Computed values

HSE predicts that InGa3BP5 [No. 160] has a unit cell volume (hexagonal axes, Z = 3) of 586.5 Å³.